DFT-PBE gives LiBa4Ga5Se12 in P-421c a unit cell volume of 1263 Å³, a number of atoms in the cell of 44 and a volume per atom of 28.71 Å³.

HSE06+D3 predicts that NaO2 in C2/c has a cell volume of 154.4 Å³ and a number of atoms in the cell of 12.

DFT-PBEsol predicts that tetragonal CoPdSn₄ in P4/mmm has a volume of the unit cell (Z = 1) of 123.7 Å³.

PET-OMat-S (machine-learned potential) predicts that NiAs-type rhodium monotelluride has a unit cell volume of 81.31 Å³, a number of atoms in the cell of 4 and a volume per atom of 20.33 Å³.

DFT-r2SCAN predicts that trigonal Ta₇C₃ in P3̄ has a cell volume of 287.2 Å³ and a number of atoms in the cell of 20.

DFT-r2SCAN gives monoclinic Ca₃CeNp₂P₆ in C2/m a conventional cell volume (Z = 2) of 582.2 Å³.

DFT-HSE06 gives monoclinic CaV₃O₈ in C2/m a cell volume V (24 atoms) of 322.1 Å³.

PET-OMat-S (machine-learned potential) gives orthorhombic VPdAu in Pmmm a volume of the unit cell (Z = 2) of 91.64 Å³.

DFT-r2SCAN predicts that hexagonal Mn₂Ni₃Si₃ in P6₃/mcm has a conventional cell volume (16 atoms) of 206.6 Å³.

DFT-PBE predicts that Fe3CuCo4Mn4Ni4 in I4mm has a volume of the unit cell of 378.9 Å³ and a number of formula units Z of 2.

DFT (LDA) predicts that cubic potassium niobate has a unit-cell volume of 62.17 Å³ and a number of formula units Z of 1.

DFT-HSE06 predicts that triclinic Cs₂Ag₂HfSeS₃ in P1 has a unit cell volume of 277.8 Å³ and a number of formula units Z of 1.

r2SCANh gives tetragonal Ga₂GeSe in I4̄2d a unit cell volume of 377.6 Å³, a number of atoms in the cell of 16 and a volume per atom of 23.60 Å³.

r2SCAN+rVV10 gives monoclinic Sr₃InO in C2/m a unit-cell volume of 678.8 Å³ and a number of atoms in the cell of 20.

DFT-r2SCAN gives orthorhombic SrCaAg in Cmcm a volume of the unit cell (Z = 4) of 409.8 Å³.

AM05 gives BaCaAuO2Cl in P2/m a volume of the conventional unit cell (12 atoms) of 266.8 Å³.

DFT-r2SCAN predicts that rhombohedral MgZn₄InAlO₈ in R3m has a unit cell volume (hexagonal axes) of 518.9 Å³, a number of atoms in the cell of 45 and a volume per atom of 11.53 Å³.

DFT-r2SCAN gives monoclinic SrPuF₅ in C2/c a unit cell volume of 410.5 Å³ and a number of formula units Z of 4.

MACE-MPA-0 (machine-learned potential) gives monoclinic Co₂Ni₃ in C2/m a cell volume (Z = 2) of 109.6 Å³.

r2SCAN+U predicts that Na3Fe7O12 in C2/m has a volume of the conventional unit cell (Z = 2) of 481.8 Å³ and a volume per atom of 10.95 Å³.

DFT-PBEsol predicts that tetragonal HfNi₂Si₂ in I4/mmm has a cell volume (10 atoms) of 132.3 Å³.

DFT (LDA) predicts that orthorhombic HfVO₄ in Pmc2₁ has a unit cell volume (12 atoms) of 201.1 Å³.

DFT-PBEsol predicts that hexagonal LiIBr₂ in P6₃/mmc has a cell volume V (8 atoms) of 242.6 Å³.

r2SCAN+rVV10 gives tetragonal Na₂CdSnS₄ in I4̄2m a volume of the conventional unit cell of 421.3 Å³, a number of formula units Z of 2 and a volume per atom of 26.33 Å³.

SevenNet-0 (machine-learned potential) gives orthorhombic barium sulfate (BaSO₄) in Cmcm a cell volume of 423.5 Å³ and a number of atoms in the cell of 24.

DFT-PBEsol predicts that cubic barium (Ba) in Im3̄m has a volume of the conventional unit cell (2 atoms) of 116.4 Å³.

DFT-r2SCAN predicts that RbInS2 in I-4m2 has a volume of the unit cell of 220.9 Å³ and a number of formula units Z of 2.

SevenNet-l3i5 (machine-learned potential) predicts that tetragonal La₃Si₂ in P4/mbm has a unit-cell volume of 279.6 Å³, a number of atoms in the cell of 10 and a volume per atom of 27.96 Å³.

DFT-r2SCAN predicts that tetragonal Zr₃Pd₄Bi₄ in I4̄2m has a unit cell volume of 534.4 Å³ and a number of formula units Z of 2.

r2SCAN+rVV10 predicts that AlV3O9 in C2/c has a conventional cell volume (52 atoms) of 741.0 Å³ and a volume per atom of 14.25 Å³.

DFT-PBEsol predicts that tetragonal NaMgSb in P4/nmm has a conventional cell volume of 161.5 Å³ and a number of formula units Z of 2.

r2SCAN+D3 predicts that orthorhombic erbium monosilicide (ErSi) in Cmcm has a unit cell volume (Z = 4) of 164.2 Å³.